In4AsP3 (space group Pm-3m); PET-OMAD-S (machine-learned potential); volume: 20.9 Å³/atom
MoSiSb (space group I4mm); TM; volume: 16.6 Å³/atom
MgCd2Sn3O6 (space group P4mm); rev-vdW-DF2; volume: 17.2 Å³/atom
SrY<sub>2</sub>Rh<sub>9</sub> intermetallic (space group R-3m); r²SCAN; volume: 17.4 Å³/atom
CaFe2Ni3 (space group P6/mmm); r²SCAN; volume: 14.2 Å³/atom
UNiGe (space group Pnma); r²SCAN; volume: 17.9 Å³/atom
Y<sub>4</sub>Ni<sub>2</sub>Ge<sub>4</sub>Bi (space group C2/m); r²SCAN; volume: 20.4 Å³/atom
Sr<sub>2</sub>Ni<sub>3</sub>AuZn<sub>4</sub> intermetallic (space group Amm2); MACE-MPA-0 (machine-learned potential); volume: 19.2 Å³/atom